{"formula": "NiPt2Cu", "sg": "#166", "xc": "r2SCAN meta-GGA", "electric field gradient Vzz at Ni [×10²¹ V/m²]": -1.78, "EFG asymmetry parameter η at the Ni site": 0.00, "magnitude of the Ni quadrupole coupling constant [MHz]": 6.97, "highest ν_NQR(Ni) [MHz]": 3.49, "electric field gradient Vzz at Cu [×10²¹ V/m²]": -2.02, "EFG asymmetry parameter η at the Cu site": 0.00}
{"formula": "CdHg3STe3", "sg": "#38", "case": "+1.6% (001) biaxial strain", "xc": "Stillinger-Weber (force field)", "remark": "without LO-TO splitting", "highest optical phonon frequency at Γ [cm⁻¹]": 331}
{"formula": "Cd(H2PO3)2·H2O", "sg": "#2", "case": "negative charge carriers (e⁻)", "xc": "HSE06 + SOC", "thermopower S with 1e+18 carriers/cm³ at 600 K [μV/K]": -674, "thermopower S with 1e+19 carriers/cm³ at 600 K [μV/K]": -476, "thermopower S with 1e+20 carriers/cm³ at 600 K [μV/K]": -278, "thermopower S with 1e+21 carriers/cm³ at 600 K [μV/K]": -88}
{"formula": "VFeCo4Ga2", "sg": "#123", "xc": "r2SCAN meta-GGA", "K0 [GPa]": 194}
{"formula": "YAuZn2", "sg": "#63", "xc": "r2SCAN meta-GGA", "K0 [GPa]": 96}
{"formula": "Y4C5", "sg": "#55", "xc": "r2SCAN meta-GGA", "heat of formation [eV atom⁻¹]": -0.47}
{"formula": "Sr3Ag11", "sg": "C2/m", "case": "Hf substituting for Sr (16-fold site), 1 in 6", "xc": "r2SCAN meta-GGA", "remark": "doubtful: it includes the strain energy of another functional's geometry", "ΔE_sub [eV]": 2.32}
{"formula": "C4H9CuNO3", "sg": "P21/c", "xc": "HSE06 hybrid DFT", "computed lowest direct bandgap [eV]": 4.14}
{"formula": "Sc2S3", "sg": "#15", "xc": "r2SCAN meta-GGA", "effective mass of electrons [m0]": 0.48}
{"formula": "ZrCrGe2", "sg": "#55", "xc": "r2SCAN meta-GGA", "NN Cr–Ge separation [Å]": 2.50, "NN Ge–Ge separation [Å]": 2.51, "NN Zr–Ge separation [Å]": 2.78}
{"formula": "Rb2CuHCl6", "sg": "#139", "xc": "r2SCAN+rVV10 shifted to the HSE06 gap", "static refractive index n(0)": 2.09, "ion-clamped dielectric constant": 4.36, "n at 589 nm": 3.00, "long-wavelength birefringence": 0.422, "refractive-index anisotropy at 589 nm": 1.358, "photon energy at which the direct absorption coefficient reaches 1 μm⁻¹ [eV]": 1.93}
{"formula": "Li3NbO4", "sg": "#13", "case": "Mn_Li, 2f site at (0.5, 0.87, 0.25)", "xc": "r2SCAN with HSE06 band edges", "remark": "further charges may be stable", "zero-phonon line for electron capture in charge state +3 [eV]": 2.96, "Franck–Condon relaxation energy on electron trapping by the +3 charge state [eV]": 1.34, "⟨ħω⟩ (e⁻ capture, initial q = +3) [meV]": 61, "lower bound on the Huang–Rhys factor S for electron capture in charge state +3": 21.8, "classical CC-diagram barrier to nonradiative electron trapping by a defect of charge +3 [eV]": 0.49, "emission peak energy for radiative electron capture in charge state +3 [eV]": 1.62}
{"formula": "Mn5B2As", "sg": "#140", "xc": "r2SCAN meta-GGA", "net spin moment [μB/atom]": 1.39}
{"formula": "Sc4RhGa12", "sg": "#229", "xc": "r2SCAN meta-GGA", "wavelength of the dip in R(λ) [nm]": 410, "dip reflectance [%]": 53}
{"formula": "Ca2CrVO6", "sg": "#14", "xc": "HSE06, on the structure from r2SCAN+U, of the electrons alone, at long wavelengths", "optical refractive index": 2.471, "linear birefringence": 0.031}
{"formula": "La2AgAl3", "sg": "P63/mmc", "xc": "r2SCAN meta-GGA", "imaginary dielectric function ε2 (interband only) at 3 eV": 14, "imaginary dielectric function ε2 (interband only) at 5 eV": 7.6}
{"formula": "Nb2FeIr5", "sg": "#38", "xc": "r2SCAN + SOC", "MCA constant [MJ/m³]": 0.94, "magnetocrystalline energy [meV per magnetic atom]": 0.69}
{"formula": "RhSi", "sg": "P21/c", "xc": "LAK", "heat of formation [eV atom⁻¹]": -0.73, "measured": "RhSi (P213): formation enthalpy -122.17 kJ/mol"}
{"formula": "BaAu2Se2", "sg": "#141", "xc": "r2SCAN+rVV10", "remark": "elastically unstable", "elastic stiffness constant C11 [GPa]": 65.7, "elastic stiffness constant C12 [GPa]": 6.7, "elastic stiffness constant C13 [GPa]": 24.4, "elastic stiffness constant C33 [GPa]": 97.2, "elastic stiffness constant C44 [GPa]": -1.1, "elastic stiffness constant C66 [GPa]": 3.6}
{"formula": "Hf2Ge", "sg": "#140", "xc": "r2SCAN meta-GGA", "mass density [g/cm^3]": 12.39, "energy above the convex hull of competing phases [meV per atom]": -55, "cohesive energy [eV atom⁻¹]": 6.25, "density of states at the Fermi energy [per eV per atom]": 0.37}
{"formula": "SiH4", "sg": "#15", "xc": "r2SCAN+D3(BJ)", "effective mass of electrons [m0]": 0.64}
{"formula": "InAsS", "sg": "#11", "case": "[100] axis strained uniaxially by +2.4%", "xc": "BEEF-vdW", "lowest Γ-point phonon frequency excluding acoustic modes (imaginary reported as negative) [cm⁻¹]": 46.62}
{"formula": "SrZn2(AsO4)2", "sg": "P21/c", "case": "Li on Sr's site", "xc": "r2SCAN with HSE06 band edges", "acceptor ionization energy (-1/0) [eV]": 1.55, "(-1/0) charge transition level below the CBM [eV]": 3.52}
{"formula": "Hf3Cu4Si4", "sg": "#71", "xc": "r2SCAN meta-GGA", "N(EF) [per eV per atom]": 0.40}
{"formula": "La12Ni6Zn", "sg": "#204", "xc": "r2SCAN meta-GGA", "phonon energy at 50% accumulation of the 77 K electrical resistivity [meV]": 5.3}
{"formula": "Ag2InBi3", "sg": "Amm2", "case": "+0.5% biaxial strain in the (001) plane", "xc": "MGGAC", "electronic DOS in a window of about ±0.2 eV centered on the Fermi energy [states/eV per atom]": 0.401}
{"formula": "InGaZnO4", "sg": "P2/m", "case": "Si on Ga's site next to a vacancy of O, an ordered alloy", "xc": "HSE06 hybrid DFT", "net spin moment at charge +3 [μB]": 0, "net spin moment at charge +1 [μB]": 0}
{"formula": "chalcopyrite CuAlS2", "sg": "I-42d", "xc": "HSE06 hybrid DFT", "maximum phonon frequency at Γ (simulation cell) [cm⁻¹]": 443.3}
{"formula": "Sc2Ni4Zn5", "sg": "#69", "xc": "r2SCAN meta-GGA", "ħω_p [eV]": 3.49, "√⟨v_F²⟩ [×10⁵ m/s]": 3.39, "λ × ρ0 [×10⁻¹⁶ Ω m²]": 15.4, "minimum unscreened plasma frequency [eV]": 2.77, "largest principal value of ωp [eV]": 4.42, "ρλ product along the best axis [×10⁻¹⁶ Ω m²]": 10.5}
{"formula": "Ga2BAlN3As", "sg": "#6", "xc": "SCAN", "remark": "doubtful: it includes the strain energy of another functional's geometry", "heat of formation [eV atom⁻¹]": -0.64}
{"formula": "CoPt(100)/Cr3C2(001) interface, fit 2", "xc": "r2SCAN+rVV10", "minimum interfacial distance [Å]": 2.20}
{"formula": "Zr3SiAs", "sg": "#63", "xc": "DFT (PBEsol)", "ΘD (elastic) [K]": 322.9}